G0W0@r2SCAN run on Y2SrTe3 (P6_3/mmc, hexagonal), start: r²SCAN finished: G0W0 quasiparticle lifetime of electrons 2 eV above the Fermi level = 3.2 fs, electron inelastic mean free path λ at 2 eV in the G0W0 approximation = 0.8 nm, electron inelastic mean free path λ at 5 eV in the G0W0 approximation = 0.5 nm